Calculated properties

Calculations on Sr2Zn7 (R-3m) with r²SCAN yield a G-modulus of 28.0 GPa, an E of 71.8 GPa, a Poisson's ratio of 0.28, a mass per unit volume of 5.98 g cm⁻³, a bulk modulus under hydrostatic loading of 55.0 GPa and an A^U of 0.22.